Computed values

the R3m KNO3 (11-20)/Ibam Ba2ZnSb2 (010) interface was studied in r2SCAN+rVV10 with HSE06 band edges, where its hole barrier from KNO3 into Ba2ZnSb2 equals -4.64 eV and its electron barrier from Ba2ZnSb2 into KNO3 equals -0.202 eV.

Within r2SCAN+U, CoAm2S2O14Te2 (P-1, No. 2) is found to have a m_e* of 32.00 m0.

Within r²SCAN, a dilute Cu solute in ZrSnTe (P4/nmm) (remark: it replaces Sn; with a chemical potential of -0.2 eV for the replaced atom) is found to have a solution energy relative to the elemental solute of 0.19 eV.

Within HSE06 + SOC, electrons in Ba3MoO6 (P21/c) is found to have a Seebeck coefficient at 900 K and a carrier concentration of 1e+18 cm⁻³ of -713 μV/K, a Seebeck coefficient at 900 K and a carrier concentration of 1e+19 cm⁻³ of -515 μV/K, a Seebeck coefficient at 900 K and a carrier concentration of 1e+20 cm⁻³ of -319 μV/K and a Seebeck coefficient at 900 K and a carrier concentration of 1e+21 cm⁻³ of -137 μV/K.

Within r2SCAN+U, MnV3P4O16 (Pm, No. 6) is found to have an elastic stiffness C46 of 2.7 GPa.

Within HSE, Sn2ZnNiU2 (P-6m2, No. 187) (+1% equibiaxial strain in (0001)) (remark: doubtful: the result may have an error that comes from the set-up or the analysis) is found to have a largest atomic spin magnetic moment of 2.358 Bohr magnetons.

An isolated sheet of InGeTe3 (P-31m, No. 162) (1 layer thick) was studied in HSE06+D3(BJ), where its surface ionization potential equals 5.70 eV.

Zr_Hf–O_i in ferroelectric orthorhombic hafnia was studied in HSE, where its pairing energy (> 0 is attractive) for Fermi energy at mid-gap equals 0.03 eV and its pairing energy (> 0 is attractive) for neutral defects equals 0.03 eV.

Within r²SCAN, Al2GaZnCu5 (Cmc21, No. 36) is found to have a D(E_F) of 0.28 per eV per atom.

Within GGA-PBEsol, LiIn3 (Pm-3m, No. 221) (remark: doubtful: two programs disagree under PBEsol) is found to have a λ_e-ph of 0.657.

Within r²SCAN, Cu_Zn–Ga_Zn in zinc oxide is found to have a (+/0) thermodynamic transition level above the valence band edge of 1.20 eV.

Fe13Ir3 (Amm2) was studied in r²SCAN, where its bare plasma frequency ω_pl equals 4.05 eV, its Fermi-surface rms average of v_F equals 4.38 ×10⁵ m/s, its bulk resistivity × electron mean free path equals 15.3 ×10⁻¹⁶ Ω m², its minimum plasma energy ħω_p equals 3.95 eV, its largest principal plasma frequency equals 4.16 eV and its resistivity × MFP along the best axis equals 14.6 ×10⁻¹⁶ Ω m².

Within the bands' velocities (r2SCAN, with PBEsol's spin-orbit correction), Pt8Ti (I4/mmm, No. 139) is found to have a plasma frequency (r2SCAN, with any SOC correction) of 4.76 eV.

Within r²SCAN, Co3PtNb2 (R-3m, No. 166) is found to have a density of states within about 0.2 eV of the Fermi energy of 1.373 states/eV per atom.

Within r2SCAN+rVV10, AlYSe3 (Pm, No. 6) is found to have an average phonon frequency of the Y atoms of 143 cm^-1, an average phonon frequency of the Al atoms of 312 cm^-1 and an average phonon frequency of the Se atoms of 142 cm^-1.

SnYLaSe (R3m, No. 160) was studied in GGA-PBEsol, where its lowest zone-center optical phonon frequency (negative if imaginary) equals 105.1 cm^-1, its basal-plane resistivity due to electron-phonon scattering at 300 K equals 54.74 μΩ-cm, its phonon-limited electrical resistivity ρ_c at 300 K equals 90.15 μΩ-cm, its λ_e-ph equals 0.289 and its electron mean free path at 300 K equals 6.400 nm.